DFT results

tetragonal Zr2FePd (P4/mmm, no. 123), (110)-oriented surface, slab thickness = 9.0 Å by GGA-PBEsol -> D(E) averaged from about 0.2 eV below to about 0.2 eV above EF 0.863 states/eV per atom, spin polarisation of the electronic states near the Fermi level -1.19 %, maximum atom-resolved spin moment 0.670 μB
trigonal IrRhCoCu (P3m1, no. 156) by optB88-vdW -> D(E) averaged from about 0.2 eV below to about 0.2 eV above EF 1.007 states/eV per atom, average Fermi velocity 3.399 10⁵ m/s, spin polarisation of the electronic states near the Fermi level 14.67 %, maximum atom-resolved spin moment 1.760 μB
hexagonal Ti2PtNiAl2 (P-6m2, no. 187), (11-20)-oriented surface, slab thickness = 8.7 Å by GGA-PBEsol -> D(E) averaged from about 0.2 eV below to about 0.2 eV above EF 0.976 states/eV per atom
monoclinic VMoNbS6 (Cm, no. 8), +2% (001) biaxial strain by MGGAC -> D(E) averaged from about 0.2 eV below to about 0.2 eV above EF 0.411 states/eV per atom
TaVMoRu (P4mm), +1.5% biaxial strain in the (100) plane by LDA -> D(E) averaged from about 0.2 eV below to about 0.2 eV above EF 0.509 states/eV per atom, average Fermi velocity 3.630 10⁵ m/s, energy relative to the unstrained structure 10.26 meV atom⁻¹, average in-plane normal stress (+ tensile, − compressive) 7.516 GPa
tetragonal Lu3PtAu2 (P4/mmm, no. 123) by HSE -> D(E) averaged from about 0.2 eV below to about 0.2 eV above EF 0.471 states/eV per atom
orthorhombic ZrTa2Ti3Sn3 (Amm2, no. 38), at the lattice parameters of Hf2ZrTi3Sn3 by r2SCAN+SOC -> D(E) averaged from about 0.2 eV below to about 0.2 eV above EF 0.647 states/eV per atom
orthorhombic HfPdAu2 (Pmmn, no. 59), (001)-oriented surface, slab thickness = 10.0 Å by LDA -> D(E) averaged from about 0.2 eV below to about 0.2 eV above EF 0.548 states/eV per atom